Task: estimate the HISS result for BaCaCu2P2 [P-3m1].
Answer: volume of the conventional unit cell 124.9 Å³ and number of formula units Z 1

Task: estimate the DFT-PBEsol result for monoclinic NaGaSTe [Cc, #9].
Answer: volume of the conventional unit cell 435.1 Å³, number of atoms in the cell 16 and volume per atom 27.19 Å³

Q: What does r²SCAN+D3(BJ) give for monoclinic ZrTeS$_{4}$ [P2/m, #10]?
A: The volume of the conventional unit cell is 142.6 Å³ and the number of atoms in the cell is 6.

Q: What does PBEsol+D3(BJ)-ATM give for ZnHgTe2 [P-4m2]?
A: The volume of the conventional unit cell (4 atoms) is 120.1 Å³.

Q: What does DFT-r2SCAN give for tetragonal MnRh$_{6}$Cu [P4/mmm, #123]?
A: The volume of the conventional unit cell is 107.9 Å³ and the number of atoms in the cell is 8.

Q: What does DFT-r2SCAN give for MoCoNi3 [Cm]?
A: The volume of the conventional unit cell (Z = 2) is 114.5 Å³ and the volume per atom is 11.45 Å³.

Task: estimate the MS2 result for orthorhombic Fr$_{3}$CsPt$_{2}$H$_{4}$ [Amm2, #38].
Answer: volume of the conventional unit cell 529.0 Å³ and number of formula units Z 2

Q: What does r²SCAN+rVV10 give for triclinic YAgTa$_{2}$Te$_{6}$ [P$\bar{1}$, #2]?
A: The volume of the conventional unit cell is 1725 Å³ and the number of atoms in the cell is 60.

Q: What does sX-LDA give for CsO4I [I41/amd]?
A: The volume of the conventional unit cell (24 atoms) is 475.7 Å³ and the volume per atom is 19.82 Å³.

Q: What does PBE0 give for BeZn2STe2 [P63mc]?
A: The volume of the conventional unit cell is 283.8 Å³ and the number of atoms in the cell is 12.

Task: estimate the DFT-r2SCAN result for monoclinic Ga$_{3}$InAlN$_{5}$ [Cm, #8].
Answer: volume of the conventional unit cell 209.7 Å³ and number of formula units Z 2

Task: estimate the DFT-r2SCAN result for monoclinic WOs$_{3}$Ir [P2$_{1}$/m, #11].
Answer: volume of the conventional unit cell (Z = 2) 143.6 Å³